Simulation summary

Crystal; Symmetry; Functional; Remark; Result
CaCO3; P-1; r²SCAN; -; unit cell volume (10 atoms) 119.8 Å³
tetragonal Al5P2As2Sb; I-4m2, tetragonal; GFN1-xTB (tight binding); -; "unit cell volume 441.6 Å³; number of formula units Z 2; volume per atom 22.08 Å³"
TaWS2Se2; P3m1; LDA; -; "unit cell volume 114.1 Å³; number of atoms in the cell 6"
diamond-cubic Ge; Fd-3m, cubic; r²SCAN; -; "unit cell volume (8 atoms) 183.2 Å³; volume per atom 22.91 Å³"
Cd4SeS3; P-43m; PET-MAD-S 1.6 (machine-learned potential); -; "unit cell volume 209.5 Å³; number of atoms in the cell 8; volume per atom 26.18 Å³"
rhombohedral ZnCu2Sr; R-3m, rhombohedral; PBEsol; -; "unit cell volume (hexagonal axes) 240.6 Å³; number of atoms in the cell 12"
PtNi2GaAl2; Cmmm; PBE; -; "unit cell volume 158.6 Å³; number of atoms in the cell 12"
tetragonal Ga2Ni2LuC; I4/mmm, tetragonal; PBE; -; unit cell volume (12 atoms) 179.6 Å³
tetragonal Sn3Cd5; P4/mmm, tetragonal; TM; doubtful: the cell isn't fully relaxed; "unit cell volume 183.7 Å³; number of atoms in the cell 8; volume per atom 22.96 Å³"
orthorhombic ordered Zn0.25Hg0.75Te; Amm2, orthorhombic; HSE06; -; "unit cell volume 536.7 Å³; number of atoms in the cell 16"
rhombohedral Zn7S2Se3Te2; R3m, rhombohedral; r²SCAN; -; "unit cell volume (hexagonal axes) 983.4 Å³; number of atoms in the cell 42; volume per atom 23.41 Å³"
hexagonal TiAlRbO4; P63, hexagonal; r²SCAN; -; unit cell volume (14 atoms) 239.3 Å³
cubic RuTiSr2O6; Fm-3m, cubic; MS-PBEl; -; "unit cell volume 492.9 Å³; number of formula units Z 4"
AgCu2PSe4; I-42m; HSE06; -; "unit cell volume 352.9 Å³; number of atoms in the cell 16"
hexagonal Ga3Al3Cd2Fe; P-62m, hexagonal; MACE-MPA-0 (machine-learned potential); -; "unit cell volume 157.6 Å³; number of formula units Z 1"
triclinic MnSb2F12; P-1, triclinic; r²SCAN+U+rVV10; -; "unit cell volume 200.1 Å³; number of formula units Z 1"